r²SCAN+rVV10 with HSE06 band edges predicts that an interstitial H atom in BaGe2As2 [P4_2mc] (optimal growth conditions for forming the defect) has a charge-state +1 formation energy (E_F at the VB maximum) of 1.17 eV and a charge-state -1 formation energy (E_F at the VB maximum) of 2.00 eV.
r2SCAN gives Pd9BiSb2 [P4/mmm] a DOS at E_F of 0.90 per eV per atom.
PBEsol gives a HfPt8(1 0 0) slab [I4/mmm] (thickness t = 16.8 Å) a workfunction of 5.3 eV.
r²SCAN+U+rVV10 predicts that CsLiMoBr6 [C2] has a cesium electric field gradient (V_zz) of -6.50 ×10²¹ V/m², a η of the EFG at Cs of 0.13, a size of the Cs NMR quadrupolar coupling C_Q of 0.539 MHz, a position of the highest-frequency peak in the cesium NQR spectrum of 0.115 MHz, a lithium electric field gradient (V_zz) of 0.026 ×10²¹ V/m² and a η of the EFG at Li of 0.46.
r2SCAN predicts that a small electron polaron in Mg2HgCdS4 [I-42m] (remark: no self-trapped carrier was found) has an energy gain upon self-trapping of 0.00 eV.
HSE06 predicts that C on N's site next to P on Si's site in Si2N2O [Cmc21] (remark: some electrons of P_Si(-3) may be the host's own) has an E_bind (> 0 is attractive) for Fermi energy at the conduction band edge of -1.44 eV.
r2SCAN gives Sc2Fe3Ga [R-3m] a B_0 of 108 GPa.
r²SCAN+rVV10 predicts that enargite (Cu3AsS4) has a density ρ of 4.58 g cm⁻³, a formation energy ΔE_cp relative to the most competing phases of 25 meV per atom and a cohesive energy of 3.75 eV/atom. Experimentally, it has a density of 4.45 g/cm³ (enargite).
r2SCAN predicts that hafnium triselenide [P2_1/m] (+2.25% shear deformation between [100] and [010]) has a calculated smallest valence-to-conduction band gap at the same k-point of 0.833 eV.
r²SCAN+rVV10 with HSE06 band edges gives Cr on Al's site in Al2TeSe2 [I41md] (in the growth that favours it most) a charge-state +1 formation energy (E_F at the VB maximum) of 1.09 eV, a charge-state 0 formation energy (E_F at the VB maximum) of 1.41 eV, a charge-state -1 formation energy (E_F at the VB maximum) of 2.78 eV, a charge-state -2 formation energy (E_F at the VB maximum) of 5.49 eV and a charge-state -3 formation energy (E_F at the VB maximum) of 8.93 eV.
r2SCAN gives a CsMo6Se7(10-11) slab [R-3] a workfunction of 4.5 eV.
LDA gives NbMnCoPt [Pmmm] a calculated E_gap of 0.0 eV.